DFT results

| crystal | symmetry | functional | result |
|---|---|---|---|
| stannite Cu₂ZnSiTe₄ | No. 121 | r2SCAN | rms displacement along one axis (Si, 0 K) 5.0 pm; rms displacement along one axis (Si, 300 K) 9.5 pm; rms displacement along one axis (Cu, 0 K) 5.1 pm; rms displacement along one axis (Cu, 300 K) 12.5 pm; rms displacement along one axis (Zn, 0 K) 5.0 pm; rms displacement along one axis (Zn, 300 K) 11.9 pm |
| tricalcium aluminate | No. 139 | r2SCAN | rms displacement along one axis (O, 0 K) 5.7 pm; rms displacement along one axis (O, 300 K) 8.4 pm; rms displacement along one axis (Al, 0 K) 4.1 pm; rms displacement along one axis (Al, 300 K) 6.0 pm; rms displacement along one axis (Ca, 0 K) 4.7 pm; rms displacement along one axis (Ca, 300 K) 7.7 pm |
| Cs₂PdI₂Cl₄ | No. 139 | r2SCAN | rms displacement along one axis (Cl, 0 K) 6.4 pm; rms displacement along one axis (Cl, 300 K) 15.4 pm; rms displacement along one axis (Pd, 0 K) 4.3 pm; rms displacement along one axis (Pd, 300 K) 12.2 pm; rms displacement along one axis (I, 0 K) 4.9 pm; rms displacement along one axis (I, 300 K) 15.4 pm |
| SrZn₂O₃ | No. 71 | r2SCAN | rms displacement along one axis (O, 0 K) 5.9 pm; rms displacement along one axis (O, 300 K) 8.9 pm; rms displacement along one axis (Zn, 0 K) 4.0 pm; rms displacement along one axis (Zn, 300 K) 7.5 pm; rms displacement along one axis (Sr, 0 K) 4.2 pm; rms displacement along one axis (Sr, 300 K) 8.8 pm |
| Al₁₁O₁₅N | No. 1 | r2SCAN | rms displacement along one axis (N, 0 K) 4.6 pm; rms displacement along one axis (N, 300 K) 5.6 pm; rms displacement along one axis (O, 0 K) 4.8 pm; rms displacement along one axis (O, 300 K) 6.1 pm; rms displacement along one axis (Al, 0 K) 4.1 pm; rms displacement along one axis (Al, 300 K) 5.6 pm |
| majindeite (Mg₂Mo₃O₈) | - | r2SCAN | rms displacement along one axis (O, 0 K) 5.1 pm; rms displacement along one axis (O, 300 K) 6.8 pm; rms displacement along one axis (Mg, 0 K) 4.8 pm; rms displacement along one axis (Mg, 300 K) 6.8 pm; rms displacement along one axis (Mo, 0 K) 2.9 pm; rms displacement along one axis (Mo, 300 K) 5.2 pm |
| ordered GaAs₀.₇₅P₀.₂₅ | No. 215 | r2SCAN | rms displacement along one axis (P, 0 K) 4.7 pm; rms displacement along one axis (P, 300 K) 8.1 pm; rms displacement along one axis (Ga, 0 K) 4.2 pm; rms displacement along one axis (Ga, 300 K) 8.8 pm; rms displacement along one axis (As, 0 K) 3.9 pm; rms displacement along one axis (As, 300 K) 8.2 pm |